Within r²SCAN+rVV10, against HSE06's band edges, H_i in Y2CBr2 [R-3m] is found to have a formation energy of H_i⁺ at the VBM of -0.94 eV.
Within HSE06 hybrid DFT, CrSiF6 (010) [P-1] (terminated by F over 2 F, from the bulk band edges) is found to have an E_vac − E_VBM of 7.29 eV.
barium magnesium thorium sulfide (Ba2MgThS5) [Cmc21] was studied in r²SCAN+rVV10, where its convex hull distance ΔE_hull equals 43 meV/atom, its cohesive energy equals 5.35 eV atom⁻¹, its density ρ equals 4.75 g cm⁻³ and its ΔHf (incl. SOC) equals -2.243 eV atom⁻¹.
Within r2SCAN meta-GGA, AgGaSe2O8 [C2/m] is found to have a maximum polar-mode LO frequency ωLO of 966 cm⁻¹.
vanadium tungsten carbide (VW2C2) [Immm] was studied in GGA-PBEsol, where its heat of formation equals -0.22 eV atom⁻¹.
KRbSb2O4 [C2] was studied in r2SCAN meta-GGA, where its convex hull distance ΔE_hull equals 5 meV/atom, its cohesive energy equals 3.89 eV atom⁻¹, its density ρ equals 4.46 g cm⁻³ and its ΔHf (incl. SOC) equals -1.631 eV atom⁻¹.
europium holmium sulfide (EuHo2S4) [Pnma] was studied in r2SCAN meta-GGA, where its electric field gradient (EFG) Vzz at europium nuclei equals -1.85 ×10²¹ V/m², its asymmetry parameter of the electric field gradient at Eu equals 0.33, its abs(CQ) for Eu equals 40.5 MHz and its position of the highest-frequency peak in the europium NQR spectrum equals 11.9 MHz.
Rh3Ir5 intermetallic [Pmm2] was studied in r2SCAN meta-GGA (remark: metallic, and in good metals electrons carry most of the heat), where its Pugh's ratio B/G equals 1.62, its longitudinal wave velocity equals 5.75 km/s, its vt equals 3.35 km/s, its mean sound speed equals 3.71 km/s, its Debye temperature θD equals 458 K and its κph,min equals 1.2 W/(m K).
Within r²SCAN+U, NaFeCrF6 [P321] is found to have a m(Fe) of 3.50 μ_B.
Fr2HF4 [P4/mmm] was studied in r2SCAN meta-GGA, where its DOS effective mass md* of the conduction band equals 30 m0, its effective density of states for electrons at room temperature equals 4.2e+21 cm⁻³, its energy separation to the next conduction band of the same spin equals 4.19 eV, its effective mass of holes equals 29 m0, its DOS effective mass m*_DOS (holes) equals 14 m0 and its valence band effective density of states Nv at room temperature equals 1.3e+21 cm⁻³.
Within HSE06 hybrid DFT, N_O-F_i in monoclinic HfO2 [P21/c] (remark: N_O–F_i(+3) can rearrange into a lower defect; the host may rearrange around N_O–F_i(+3); N_O–F_i(+2) can rearrange into a lower defect; the host may rearrange around N_O–F_i(+2); N_O–F_i can rearrange into a lower defect) is found to have a (2+/3+) defect level above the top of the valence band of 1.49 eV and a (2+/3+) defect level below the bottom of the conduction band of 4.20 eV.
Within r2SCAN meta-GGA, tetragonal SiS2 [I-42d] (temperature: 300 K) is found to have an a-axis lattice thermal conductivity of 14 W/(m K), a κL,b of 14 W/(m K) and a κL along c of 17 W/(m K).
barium iron oxide (Ba2Fe3O8) [P-1] was studied in r²SCAN+U (remark: without LO-TO splitting), where its highest phonon wavenumber at q = 0 (without LO–TO splitting) equals 664 cm⁻¹.
Within r2SCAN meta-GGA, W2IrPtNi2 intermetallic [P4mm] (same cell size and shape as W2CoPtNi2) is found to have an isotropic shear modulus μ (Hill approximation) of 129.7 GPa, a Hill-averaged Young's modulus of 345.6 GPa, an elastic constant C11 of 599.3 GPa, an elastic constant C12 of 177.2 GPa, an elastic constant C13 of 276.8 GPa and an elastic constant C33 of 433.9 GPa.
Within r2SCAN meta-GGA, scandium tantalum boride (ScTaB4) [P6/mmm] is found to have an electric field gradient (EFG) Vzz at scandium nuclei of 2.10 ×10²¹ V/m², an asymmetry parameter of the electric field gradient at Sc of 0.00, an abs(CQ) for Sc of 11.2 MHz, a position of the highest-frequency peak in the scandium NQR spectrum of 2.39 MHz, an electric field gradient (EFG) Vzz at tantalum nuclei of 5.80 ×10²¹ V/m² and an asymmetry parameter of the electric field gradient at Ta of 0.00.
orthorhombic MnSb2S4 was studied in r2SCAN meta-GGA, where its shear modulus G equals 19.1 GPa, its E-modulus equals 47.2 GPa, its Poisson's ratio ν equals 0.24, its density ρ equals 4.38 g cm⁻³, its bulk modulus equals 26.7 GPa and its universal anisotropy index A^U equals 1.2. As measured, it has a density of 4.512 g/cm³ (single crystal, 295 K, X-ray density, single-crystal X-ray diffraction).
O_i in AuSeO3Cl [P-1] was studied in r²SCAN+rVV10 with HSE06 band edges (remark: further charges may be stable), where its number of singly occupied orbitals in the +1 charge state equals 1 and its number of singly occupied orbitals in the 0 charge state equals 0.00.
Within PET-OMat-S+D3(BJ) (machine-learned potential), SnZrS2Se2 [Pmn21] is found to have an isotropic shear modulus μ (Hill approximation) of 18.12 GPa, a Hill-averaged Young's modulus of 46.37 GPa and a Voigt-Reuss-Hill Poisson ratio ν_VRH of 0.280.
Within GGA-PBEsol, Ca4N2ClI [R-3m] is found to have a lowest ω_opt(Γ) (< 0 if imaginary) of 63.98 cm⁻¹, an average ε∞ of 5.299, a static refractive index n(0) averaged over directions of 2.302 and an optical anisotropy Δn (ne − no) of -0.062.
Pbcn V2C(010) on R-3m Bi(01-12) was studied in r²SCAN+rVV10, where its W_sep equals 2.36 J m⁻², its shortest film–substrate distance equals 2.46 angstrom and its work function of the film minus that of the substrate equals -0.27 eV.
barium fluoride (111) grown on palladium(111) was studied in r²SCAN+rVV10 (remark: an idealized interface; this method failed its lab check), where its inverse interface capacitance with both electronic and lattice screening equals -0.7 m²/F and its extra SiO₂-equivalent thickness with electronic and lattice screening equals -0.2 angstrom.
Electrons in Bi2Si3O9 [P63/m] was studied in HSE06+SOC, where its Seebeck coefficient at 600 K and a carrier concentration of 1e+18 cm⁻³ equals -646 uV/K, its Seebeck coefficient at 600 K and a carrier concentration of 1e+19 cm⁻³ equals -448 uV/K, its Seebeck coefficient at 600 K and a carrier concentration of 1e+20 cm⁻³ equals -255 uV/K and its Seebeck coefficient at 600 K and a carrier concentration of 1e+21 cm⁻³ equals -94 uV/K.
Al2O3-TiO2-HfO2 glass (32.3 mol% HfO2 and 29 mol% Al2O3, balance TiO2) was studied in r²SCAN+rVV10 (remark: a learned potential made the glass), where its minimum thermal conductivity κ_min at room temperature from the Cahill model equals 1.2 W/(m K), its high-temperature amorphous limit of thermal conductivity (Cahill–Pohl) equals 1.4 W/(m K), its longitudinal elastic wave speed equals 6.09 km/s and its shear-wave velocity VS equals 3.26 km/s.
C3H6N8 [P-1] was studied in r²SCAN+D3(BJ) (remark: doubtful), where its effective mass of electrons equals 4.17 m0.